crystal & symmetry & method & remark & result \\
\hline
cubic Rb3KH4 & Pm-3m & DFT (PBE) & - & unit cell volume (8 atoms) 214.6 Å³ \\
hexagonal YCsO2 & P6_3/mmc & HSE06 hybrid DFT & - & volume of the unit cell 146.9 Å³; number of formula units Z 2; volume per atom 18.36 Å³ \\
trigonal Ca6SO2Cl6 & P-31m & r²SCAN+D3(BJ)-ATM & - & cell volume (15 atoms) 338.4 Å³ \\
orthorhombic AgAuPdY & F222 & r2SCAN meta-GGA & doubtful: it relaxed to a cell whose proportions differ from the given one's by over 8% & volume of the unit cell (16 atoms) 303.3 Å³ \\
CIPS (CuInP2S6) & Cc & r2SCAN meta-GGA & - & conventional cell volume (Z = 4) 830.0 Å³ \\
tetragonal Al3As2Sb & I-4m2 & r2SCAN meta-GGA & - & unit cell volume (12 atoms) 299.6 Å³ \\
orthorhombic PtCaSb & Pnma & r2SCAN meta-GGA & - & volume of the unit cell 267.8 Å³; number of atoms in the cell 12 \\
monoclinic LiO8 & C2 & r2SCAN meta-GGA & - & unit cell volume 182.7 Å³; number of formula units Z 2; volume per atom 10.15 Å³ \\
wolframite-type MoMgO4 & - & revPBE & - & cell volume 138.5 Å³; number of atoms in the cell 12 \\
cubic Pd2P & Fm-3m & OFR2 & - & unit-cell volume (Z = 4) 182.4 Å³; volume per atom 15.20 Å³ \\
CsKUBr6 & F-43m & PET-OMat-S (machine-learned potential) & - & cell volume V 1437 Å³; number of formula units Z 4 \\
rhombohedral Hf2YbSrO6 & R3 & r²SCAN+rVV10 & - & volume of the unit cell (hexagonal axes) 397.8 Å³; number of atoms in the cell 30 \\
monoclinic Ag2Te2Se & C2/m & PET-OMat-S (machine-learned potential) & - & cell volume (10 atoms) 270.2 Å³ \\
La2ZnNiO6 & R-3 & PET-OMat-S (machine-learned potential) & - & volume of the conventional unit cell (hexagonal axes) 356.5 Å³; number of atoms in the cell 30 \\
orthorhombic PtMg2H4 & Fmmm & DFT (PBEsol) & doubtful: it relaxed to a cell whose proportions differ from the given one's by over 8% & conventional cell volume (Z = 4) 247.1 Å³ \\
spinel Cr2ZnS4 & - & DFT (PBE) & - & unit cell volume 1010 Å³; number of formula units Z 8; volume per atom 18.04 Å³ \\